compound & space group & case & theory & remark & result \\
\hline
Ge2Sb2S5 & P-3m1, no. 164 & hole carriers & HSE06 + SOC & - & Seebeck coefficient at 900 K (doping 1e+18 per cm³) -63 μV/K; Seebeck coefficient at 900 K (doping 1e+19 per cm³) -59 μV/K; Seebeck coefficient at 900 K (doping 1e+21 per cm³) 54 μV/K \\
SrNiIn4 & Cmcm, no. 63 & (010) surface plane, top layer 2 In, then In & DFT-r2SCAN & - & work function 4.03 eV \\
Ce3Au3Sb4 & I-43d, no. 220 & - & r²SCAN+rVV10 & - & field gradient Vzz (Sb) -24.0 ×10²¹ V/m²; field gradient's asymmetry (Sb) 0.01; quadrupole coupling size (Sb) 315 MHz; highest NQR line (Sb) 94.6 MHz \\
Y3Ru2Zn4 & C2/m, no. 12 & - & DFT-r2SCAN & - & volume 19.4 Å³/atom \\
ordered Zr0.5Ti0.5Si & Pmm2, no. 25 & at 6 GPa & PET-MAD-S 1.6 (machine-learned potential) & - & volume 15.8 Å³/atom \\
Ba2Ag6AuZn & C2/m, no. 12 & - & DFT-r2SCAN & - & absorption of a small sphere in water (400 to 700 nm) 39 μm²/μm³; absorption of a small sphere in water (700 to 1350 nm) 5.3 μm²/μm³ \\
Fe2Rh3 & I4/mmm, no. 139 & - & r²SCAN + SOC & - & orbital moments (spins along a, Fe) 0.050 μB \\
BaMn4As2Te2 & I4/mmm, no. 139 & - & r²SCAN+rVV10 & - & bulk modulus 30 GPa \\
ThB4O8 & C2/c & at 300 K & DFT-r2SCAN & - & median free path (heat carriers) 40 nm; median speed (heat carriers) 3.1 km/s; median lifetime (heat carriers) 14 ps \\
scheelite SrWO4 & I41/a, no. 88 & uniaxial strain ∥ [110]: +1.5% & mBJ & - & mean electron mass 3.92 m_e \\
BeCdSn2As4 & I-4 & Li on Be's site, in the growth that favours it most & r²SCAN+rVV10 with HSE06 band edges & - & formation energy with Fermi level at valence band top (charge 0) 0.71 eV; formation energy with Fermi level at valence band top (charge -1) 0.74 eV \\
BaMgAg2V2O8 & P-3, no. 147 & uniaxial strain ∥ [1-100]: +1.5% & DFT-r2SCAN & - & lowest optical phonon at the zone centre (negative if imaginary) 47.64 cm⁻¹ \\
Sr8GaAl2 & C2/m & - & DFT-r2SCAN & - & shear modulus 13.7 GPa; Young's modulus 33.3 GPa; Poisson ratio 0.22; density 3.15 g/cm³; hydrostatic bulk modulus 19.3 GPa; universal anisotropy index 0.67 \\
orthorhombic inverse perovskite Ca3SiO & Pnma, no. 62 & O-on-Si antisite & DFT-HSE06 & further charges may be stable & transition level above valence band (+1/0) 0.38 eV; transition level below conduction band (+1/0) 0.24 eV \\
VW6Mo5 & Immm, no. 71 & - & DFT-r2SCAN & - & mean interband ε2 from 800 to 2500 nm 30 \\
cubic Si (111) deposited on trigonal Pr2O3 (01-11), fit 3 & - & - & r²SCAN+rVV10 & - & work of separation 2.22 J/m²; shortest distance across 1.69 Å; interface dipole 1.99 eV \\
WC/InAlAs2 (001) Schottky contact & - & - & r²SCAN with HSE06 band edges & this method failed a lab check: a barrier's change between two contacts on one III–V crystal; this method failed a lab check: a barrier's change between two nitrides or other such compounds on Si or Ge & electron barrier 0.423 eV; hole barrier 0.937 eV \\
AgCoS2 & R-3m & holes & HSE06 + SOC & - & highest power factor over relaxation time (with a coefficient of at least 100 microvolt per K, 300 K) 7.1 ×10¹⁰ W/(m K² s) \\
ordered Mg0.5Hg0.5Te & Pmn21, no. 31 & at 2 GPa & DFT-PBEsol & - & lowest optical phonon at the zone centre (negative if imaginary) 16.77 cm⁻¹ \\
P-43m Cu3TaTe4(100) on Cmcm Sr2Ta2O7(010) & - & - & r²SCAN+rVV10 & - & work of separation 0.678 J/m²; shortest distance across 1.89 Å; interface dipole -0.193 eV \\
Sc7Co2Se2 & Imm2, no. 44 & (010) surface plane, t_film = 6.9 Å & PBEsol+DMFT & - & calculated band gap 0.00 eV \\
Ba2Ir2Al3 & C2/m, no. 12 & - & DFT-r2SCAN & - & mean Bader basin volume (Ba) 27.8 Å³; mean Bader basin volume (Ir) 35.9 Å³; mean Bader basin volume (Al) 12.2 Å³ \\
Sr6SnO8 & Fm-3m & interstitial Sr & DFT-HSE06 & further charges may be stable & transition level above valence band (+2/+1) 3.82 eV; transition level below conduction band (+2/+1) 0.15 eV; transition level above valence band (+1/0) 3.93 eV; transition level below conduction band (+1/0) 0.04 eV \\
D019 WCo3 & P63/mmc & Li substituting for Co, 1 in 18 & PBEsol+DMFT & - & largest lasting moment of a d shell in the paramagnet 0.244 μB; largest instantaneous moment of a d shell 1.464 μB \\